{"formula": "orthorhombic HoAlO3", "xc": "r²SCAN", "mean electron mass [electron masses]": 1.70}
{"formula": "K3OsH7", "sg": "Fmm2", "xc": "r²SCAN", "mean electron mass [electron masses]": 0.76}
{"formula": "Mn(N2H5)Cl3·2H2O", "sg": "P21/c", "xc": "r2SCAN+U+rVV10", "mean electron mass [electron masses]": 0.62}
{"formula": "K2PmTbO4", "sg": "P2/m", "xc": "r²SCAN", "mean electron mass [electron masses]": 0.72}
{"formula": "MnGa2S4", "sg": "I-42m", "xc": "r²SCAN", "mean electron mass [electron masses]": 0.36}
{"formula": "Ca2MgNpO6", "sg": "P21/c", "xc": "r²SCAN", "mean electron mass [electron masses]": 16.00}
{"formula": "Li2Sn(BO3)2", "sg": "P-3", "xc": "r2SCAN+rVV10", "mean electron mass [electron masses]": 0.68}
{"formula": "CaGa2SiN4", "sg": "I-42m", "xc": "r2SCAN-L", "mean electron mass [electron masses]": 0.23}